First-principles data

magnesium rhodium nickel carbide (MgRhNi2C) (P4/mmm, no. 123) was studied in PET-OMat-S (machine-learned potential), where its mean atomic volume equals 11.8 Å³ per atom.

CdCuSCl (Pmmn, no. 59) was studied in r2SCAN+rVV10, where its total magnetic moment per atom equals 0.00 μB/atom.

yttrium manganese platinum phosphide (Y2MnPt7P3) (I-4m2, no. 119) was studied in r2SCAN meta-GGA, where its total magnetic moment per atom equals 0.00 μB/atom.

Within MS-PBEl, Y2SbAs (P4/mmm) is found to have a mean atomic volume of 27.4 Å³ per atom.

HgCu2GeS2Te2 (C2, no. 5) was studied in r2SCAN meta-GGA, where its mean atomic volume equals 24.0 Å³ per atom.

Within r2SCAN with HSE06's shift, amorphous Al68Hf27La5 oxide (remark: a learned potential made the glass) is found to have a computed optical band gap Eg from the Tauc plot of 5.941 eV and a real part of the refractive index at 633 nm of 1.833.

AcHAt2 (R3m, no. 160) was studied in r2SCAN shifted to the HSE06 gap with spin–orbit coupling, where its direct optical absorption onset E_onset at 1 μm⁻¹ equals 3.29 eV, its computed excess of the optical onset over the energy gap equals 0.12 eV, its direct optical absorption onset E_onset at 10 μm⁻¹ equals 3.48 eV, its optical absorption coefficient for vertical transitions at a wavelength of 589 nm equals 0.00 per μm and its theoretical maximum power conversion efficiency of a 0.5 μm thick solar cell from direct absorption equals 2.4 %.

intermetallic Ni4Cu2Zn3 (C2/m, no. 12) was studied in r2SCAN meta-GGA, where its interband ε2 at 3 eV equals 12 and its interband ε2 at 5 eV equals 7.9.

argyrodite Li6PO5Br (+0.5% isotropic strain within the (001) plane) was studied in GGA-PBEsol (remark: doubtful), where its hole eff. mass (directional harmonic avg.) equals 2.418 m₀.

BaMn(CO3)2 (R-3) was studied in r2SCAN+U, where its absolute value of eQV_zz/h at the oxygen nucleus equals 7.62 MHz and its frequency of the uppermost O NQR line equals 2.02 MHz.

Hf2N2S (Immm) (-1.2% uniaxial strain along [010]) was studied in GGA-PBEsol, where its computed lowest direct bandgap equals 2.120 eV.

Within r2SCAN meta-GGA, CsHgNO3Cl2 (P63/mmc) is found to have an electron effective mass of 1.07 m₀.

magnesium zinc nitride (MgZn2N2) (Ibca, no. 73) was studied in r2SCAN meta-GGA, where its formation energy per atom equals -0.35 eV per atom.

copper gallium iodide (CuGaI4) (I-4, no. 82) was studied in r2SCAN+rVV10 and r2SCAN, where its dominant Raman mode frequency equals 142 cm^-1, its area % of the strongest Raman peak equals 51, its scattering efficiency of the strongest Raman line equals 3200 ×10⁻⁹ per cm per sr, its Raman efficiency summed over all modes equals 6400 ×10⁻⁹ per cm per sr and its mean ε∞ equals 4.87.

Mg2Ni4ZnGe3 (P-4m2) was studied in r2SCAN meta-GGA, where its single-crystal elastic constant C11 equals 119 GPa, its single-crystal elastic constant C12 equals 105 GPa, its single-crystal elastic constant C13 equals 115 GPa, its single-crystal elastic constant C33 equals 181 GPa, its single-crystal elastic constant C44 equals 26.7 GPa and its single-crystal elastic constant C66 equals 42.5 GPa.

intermetallic CaAgAu2Ga (I-4m2, no. 119) was studied in r2SCAN meta-GGA, where its formation energy per atom equals -0.47 eV per atom.